First-principles data

| formula | space group | method | birefringence | real part of the refractive index | experimental value |
|---|---|---|---|---|---|
| CrTiNbO6 | P-421m | PBEsol+U, of the electrons alone, at long wavelengths | 0.169 | 2.683 | - |
| Ca3V2O8 | Cmce | r2SCAN0, of the electrons alone, at long wavelengths | 0.004 | 1.783 | Ca3V2O8 (R3c): refractive index 1.89 (single crystal) |
| hexagonal Sr$_5$V$_3$O$_{13}$ | P6$_3$/m | HSE06, on the structure from r2SCAN, of the electrons alone, at long wavelengths | 0.022 | 1.769 | - |
| Ca2HfZrO6 | R3 | r2SCAN, of the electrons alone, at long wavelengths | 0.117 | 1.938 | - |